First-principles data

In experiments on unstrained PbS (rocksalt, Fm-3m), the smallest direct gap is 0.41 eV (300 K, direct).
Q: What does r²SCAN0 give for galena (PbS) (space group Fm-3m) (-1% biaxial strain in the (111) plane)?
A: The theoretical minimum direct band gap is 1.584 eV, the elastic strain energy is 1.613 meV/atom and the average in-plane normal stress (+ tensile, − compressive) is -0.893 GPa.

Q: What does r2SCAN give for La₂ScRh₃As₄ (lanthanum scandium rhodium arsenide) (space group No. 115)?
A: The imaginary part of the dielectric constant due to interband transitions at 0.5 eV is 50, the imaginary part of the dielectric constant due to interband transitions at 0.75 eV is 22, the imaginary part of the dielectric constant due to interband transitions at 1 eV is 15, the imaginary part of the dielectric constant due to interband transitions at 1.25 eV is 15, the imaginary part of the dielectric constant due to interband transitions at 1.5 eV is 13 and the imaginary part of the dielectric constant due to interband transitions at 2 eV is 12.

Task: estimate the r²SCAN+rVV10 result for C12H12BiBr3N2 (space group P-1).
Answer: electron m* at 8° relative to [110] 1.0 mₑ, electron m* at 4° relative to [1−10] 2.1 mₑ and electron effective mass perpendicular to the ab plane 9.7 mₑ

Q: What does PBEsol give for a neutral P vacancy defect (VP) (site 3 of 4) in ordered InP₀.₈₇₅As₀.₁₂₅ (space group No. 47) (calculated in a cell of 32 atoms)?
A: The density of states within about 0.4 eV of the Fermi energy is 0.388 states/eV per atom.